{"formula": "CuSnF6", "sg": "C2/c", "xc": "r²SCAN", "effective mass of electrons [m₀]": 7.20}
{"formula": "molybdenum(III) oxide", "sg": "R-3c", "xc": "r2SCAN+U", "effective mass of electrons [m₀]": 2.10}
{"formula": "Fe3Te3O9(TeO3)", "sg": "P21/c", "xc": "r2SCAN+U", "effective mass of electrons [m₀]": 34.00}
{"formula": "Rb3(B12H12)Cl", "sg": "R-3m", "xc": "r²SCAN", "effective mass of electrons [m₀]": 0.46}
{"formula": "NaTlMnBr4", "sg": "P21/m", "xc": "r2SCAN+U+rVV10", "effective mass of electrons [m₀]": 1.70}
{"formula": "SrTi2O5", "sg": "Cmcm", "xc": "r²SCAN", "effective mass of electrons [m₀]": 2.10}
{"formula": "SiO2", "sg": "Cc", "xc": "HLE17", "effective mass of electrons [m₀]": 0.60, "experimental value": "SiO2 (amorphous): electron mass 0.5 m_e (film, tunnelling effective mass, thermally grown thin oxide, Fowler-Nordheim tunnelling)"}
{"formula": "In4Al3P4As3", "sg": "R3m", "case": "at 1.5 GPa", "xc": "r²SCAN", "remark": "doubtful", "effective mass of electrons [m₀]": 0.12}
{"formula": "Cd3(TeO3)2Br2", "sg": "C2/m", "xc": "r2SCAN+rVV10", "effective mass of electrons [m₀]": 0.59}
{"formula": "KZrVF7", "sg": "Pnna", "xc": "r2SCAN+U", "effective mass of electrons [m₀]": 16.00}
{"formula": "tetragonal potassium niobate", "case": "-2% (110) biaxial strain", "xc": "GGA-PBEsol", "effective mass of electrons [m₀]": 0.38}
{"formula": "ordered Cd0.5Zn0.5GeO2", "sg": "Pm", "xc": "GGA-PBEsol", "effective mass of electrons [m₀]": 0.57}
{"formula": "aluminum oxyfluoride", "sg": "Pmmn", "xc": "r2SCAN+rVV10", "effective mass of electrons [m₀]": 0.49}
{"formula": "TlTaO3F2", "sg": "Cc", "xc": "r2SCAN, without spin-orbit coupling, over all directions", "effective mass of electrons [m₀]": 0.70}
{"formula": "FeReF6", "sg": "C2/m", "xc": "r2SCAN+U", "effective mass of electrons [m₀]": 10.00}